At the r²SCAN level, a (110)-oriented Ti₂CN surface (P4/mmm, #123) (terminated by Ti₂CN over Ti₂CN) shows an E_surf of 1.6 J m-2.